{"compound": "Ba3AlSn3 intermetallic", "space_group": "No. 12", "method": "r2SCAN", "remark": "metallic, and in good metals electrons carry most of the heat", "ratio of bulk to shear moduli (K/G)": 1.58, "longitudinal acoustic velocity [km s⁻¹]": 3.28, "vt [km s⁻¹]": 1.92, "mean acoustic wave velocity [km s⁻¹]": 2.13, "Debye temperature θD [K]": 192, "glass limit of κ_lat [W/m·K]": 0.36}
{"compound": "Ni3Pd2Ga8", "space_group": "Cmmm", "method": "r2SCAN", "ρ × λ (worst axis) [×10⁻¹⁶ Ω m²]": 13.1}
{"compound": "CuLa2MnO8Sr2", "space_group": "No. 12", "method": "r2SCAN+U shifted to the HSE06 gap", "theoretical energy difference ΔE (absorption onset minus band gap) [eV]": 0.05, "direct absorption edge (α = 10 μm⁻¹) [eV]": 1.93, "α at 589 nm (direct transitions only) [per μm]": 13, "ideal solar cell efficiency for a 0.5 μm thick absorber with direct absorption only [%]": 29.4}
{"compound": "NbPdPt6 intermetallic", "space_group": "No. 69", "method": "r2SCAN", "magnitude of CQ(Pd) [MHz]": 129, "highest-frequency Pd NQR line [MHz]": 38.0}